Calculated properties

Hf₂CrSi₂ (space group C2/m, no. 12) was studied in PBEsol, where its mean distance from the Cr site to its 4 nearest neighbours equals 2.346 Å.